First-principles data

With r2SCAN+rVV10, we obtain for BaAg2SiSe2S2 (space group Fmm2, #42) a slope of Eg versus pressure of -13.3 meV/GPa, a calculated volume deformation potential of the band gap aV of 0.64 eV, a calculated hydrostatic deformation potential of the lowest direct gap (dE/d ln V) of 3.40 eV and an inverse volume compressibility of 48.5 GPa.